{"formula": "ZrW2N3", "sg": "Cm", "xc": "r²SCAN", "formation energy [eV/atom]": -0.79}
{"formula": "CuScS2", "sg": "P3m1", "xc": "r²SCAN", "bulk over shear modulus": 2.22, "longitudinal sound speed [km/s]": 6.06, "transverse sound speed [km/s]": 3.22, "mean sound speed [km/s]": 3.60, "Debye temperature [K]": 408, "minimum lattice thermal conductivity [W/(m K)]": 1.0}
{"formula": "Cs2Au2SeS", "sg": "Amm2", "xc": "r²SCAN+rVV10", "mean electron effective mass [m_e]": 0.47}
{"formula": "Ti2Mo2Rh2C2N", "sg": "P63mc", "case": "no spin", "xc": "r²SCAN", "calculated band gap [eV]": 0.00}
{"formula": "BaC2 (barium carbide)", "sg": "C2/c", "case": "mobile electrons", "xc": "HSE06 + spin-orbit coupling", "Seebeck coefficient at 900 K (doping 1e+18 per cm³) [μV/K]": -575, "Seebeck coefficient at 900 K (doping 1e+19 per cm³) [μV/K]": -378, "Seebeck coefficient at 900 K (doping 1e+20 per cm³) [μV/K]": -190}
{"formula": "RbAg2TeCl8", "sg": "P-1", "xc": "r²SCAN+rVV10", "sizes of spin moments (with spin-orbit coupling, Ag) [μB]": 0.16}
{"formula": "Ba2ZnZrS5", "sg": "Cmc21", "xc": "r²SCAN", "formation energy [eV/atom]": -1.93}
{"formula": "NiB3", "sg": "Pnma", "xc": "r²SCAN", "volume [Å³/atom]": 7.7}
{"formula": "YFe2O4", "sg": "R-3m", "case": "(10-17) surface plane, top layer O, then a half layer of Fe and O", "xc": "r²SCAN", "surface energy [J/m2]": 0.95}
{"formula": "MgAg6Ga8", "sg": "R-3", "xc": "r²SCAN", "mean Bader charge (Mg) [e]": 1.52, "mean Bader charge (Ag) [e]": -0.31, "mean Bader charge (Ga) [e]": 0.04}
{"formula": "CsCu4Se3", "sg": "P4/mmm", "xc": "r²SCAN", "formation energy [eV/atom]": -0.47}
{"formula": "NiGaAlO4", "sg": "Imma", "xc": "r²SCAN+U+rVV10", "net magnetic moment [μB/atom]": 0.00}
{"formula": "TaNiPt2", "sg": "Pmmn", "xc": "r²SCAN", "bulk modulus [GPa]": 271}
{"formula": "CdGeN2", "sg": "I-42d", "case": "interstitial N, in equilibrium with the phases into which the crystal would decompose", "xc": "r²SCAN with HSE06 band edges", "remark": "further charges may be stable", "formation energy with Fermi level at valence band top (charge +1) [eV]": 2.35, "formation energy with Fermi level at valence band top (charge 0) [eV]": 4.20, "formation energy with Fermi level at valence band top (charge -1) [eV]": 6.93}
{"formula": "Y4GeN3", "sg": "P63/mmc", "xc": "r²SCAN", "calculated band gap [eV]": 0.00}
{"formula": "FeGa3 (iron trigallide)", "sg": "P42/mnm", "case": "(001) surface plane, top layer a half layer of Ga, then Ga and, on the other side, top layer a half layer of Ga, then FeGa", "xc": "r²SCAN", "mean surface energy [J/m²]": 1.65, "mean tensile surface stress averaged over directions [N/m]": 1.7}
{"formula": "CuAl3P2Se2", "sg": "P-4m2", "case": "biaxially strained by +2% in the (001) plane", "xc": "PET-OMat-S+D3(BJ) (machine-learned potential)", "energy relative to the unstrained cell [meV/atom]": 5.250, "mean in-plane stress, positive in tension [GPa]": 1.970}
{"formula": "HfCrSi", "sg": "Pnma", "xc": "r²SCAN", "electrons per atom (filled shells, Hf 5d)": 3.2, "band centre from the Fermi level (filled shells, Hf 5d) [eV]": -2.30, "electrons per atom (filled shells, Cr 3d)": 5.1, "band centre from the Fermi level (filled shells, Cr 3d) [eV]": -1.98, "electrons per atom (filled shells, Si 3p)": 3.1, "band centre from the Fermi level (filled shells, Si 3p) [eV]": -3.27}
{"formula": "Fe (100) [Im-3m] covered by Cu6Sn5 (110) [C2/c]", "xc": "r²SCAN+rVV10", "work of separation [J/m²]": 2.89, "shortest distance across [Å]": 2.46, "contact potential [eV]": 0.621}
{"formula": "C2H9CoNO7P2", "sg": "P-1", "xc": "r²SCAN+U+rVV10", "elastic constant (C24) [GPa]": 6.4, "elastic constant (C25) [GPa]": -6.7, "elastic constant (C26) [GPa]": 5.5, "elastic constant (C34) [GPa]": -8.0, "elastic constant (C35) [GPa]": -6.5, "elastic constant (C36) [GPa]": -1.7}
{"formula": "K4Be3O5", "sg": "C2/c", "xc": "r²SCAN", "rms displacement at 298 K (O, a) [Å]": 0.124, "rms displacement at 298 K (O, b) [Å]": 0.090, "rms displacement at 298 K (O, c) [Å]": 0.150}
{"formula": "KTiS2", "sg": "R-3m", "xc": "r²SCAN", "bulk over shear modulus": 1.53, "longitudinal sound speed [km/s]": 6.07, "transverse sound speed [km/s]": 3.59, "mean sound speed [km/s]": 3.98, "Debye temperature [K]": 429, "minimum lattice thermal conductivity [W/(m K)]": 0.97}
{"formula": "CsRbPbS2", "sg": "C2/m", "xc": "r²SCAN+rVV10", "electron density of states mass [m_e]": 1.1, "effective density of conduction states at 300 K [per cm³]": 2.9e+19, "distance to the next conduction band [eV]": 1.43, "hole mass [m_e]": 1.8, "hole density of states mass [m_e]": 3.8, "effective density of valence states at 300 K [per cm³]": 1.8e+20}
{"formula": "VOF2", "sg": "Cc", "xc": "r²SCAN+U", "hole mass (along c) [m_e]": 6.8, "hole mass (along b) [m_e]": 18}
{"formula": "Y2MgRhO6", "sg": "P21/c", "xc": "r²SCAN", "elastic constant (C46) [GPa]": -5.1}
{"formula": "Zr2AuCu", "sg": "P4/mmm", "xc": "PBEsol", "elastic constant C33 [GPa]": 151.6, "elastic constant C44 [GPa]": 40.17, "Drude plasma energy (mean over directions) [eV]": 4.223, "Drude plasma energy (in the basal plane) [eV]": 4.033, "Drude plasma energy (along c) [eV]": 4.579, "resistivity times mean free path, ρλ (mean over directions) [10⁻¹⁶ Ω m²]": 10.32}
{"formula": "Y4Zr3O12", "sg": "P-1", "xc": "r²SCAN", "mean Bader basin volume (Y) [Å³]": 12.3, "mean Bader basin volume (Zr) [Å³]": 10.4, "mean Bader basin volume (O) [Å³]": 14.3}
{"formula": "Ga3B4P7", "sg": "I-4m2", "xc": "r²SCAN", "remark": "without LO-TO splitting", "highest zone-center phonon frequency [cm-1]": 718}
{"formula": "AgCu2Sb4", "sg": "R-3m", "xc": "HISS", "remark": "doubtful", "density of states within about 0.2 eV of the Fermi level [states/eV per atom]": 0.394}
{"formula": "MnPt4CuGa2", "sg": "P4/mmm", "xc": "r²SCAN", "volume [Å³/atom]": 14.4}
{"formula": "WGaI6", "sg": "F-43m", "xc": "PBEsol+SOC", "calculated band gap [eV]": 0.00}
{"formula": "Ga5N4Sb", "sg": "Imm2", "case": "on the lattice of Ga5N4As", "xc": "HSE06", "calculated band gap [eV]": 0.00}